Task: estimate the DFT-r2SCAN result for purple plague (gold dialuminide) in Fm-3m, no. 225.
Answer: v_F (rms) 11.93 10⁵ m/s, unscreened plasma frequency along a 7.77 eV, ω_p (E ∥ b) 7.77 eV and plasma frequency along the c axis 7.77 eV

Task: estimate the DFT-r2SCAN result for HfZr3O in Pm-3m.
Answer: v_F (rms) 4.75 10⁵ m/s, unscreened plasma frequency along a 4.63 eV, ω_p (E ∥ b) 4.63 eV and plasma frequency along the c axis 4.63 eV

Q: What does DFT-r2SCAN give for LaThPb6 in P4/mmm?
A: The v_F (rms) is 7.56 10⁵ m/s, the unscreened plasma frequency along a is 5.82 eV, the ω_p (E ∥ b) is 5.82 eV and the plasma frequency along the c axis is 5.59 eV.

Q: What does DFT-r2SCAN give for B2 ScCu in Pm-3m?
A: The v_F (rms) is 5.73 10⁵ m/s, the unscreened plasma frequency along a is 5.60 eV, the ω_p (E ∥ b) is 5.60 eV and the plasma frequency along the c axis is 5.60 eV.